DFT results

formula  space group  functional  states at Fermi level with spin-orbit coupling [per eV per atom]
Mg3IrSn3  P63/mmc, hexagonal  r²SCAN  0.26
PbTaSe2  P-6m2, hexagonal  r²SCAN  0.37
BaBi2O5  Cmcm, orthorhombic  r²SCAN  0.05
Y2InSn  P4/mmm, tetragonal  r²SCAN  0.66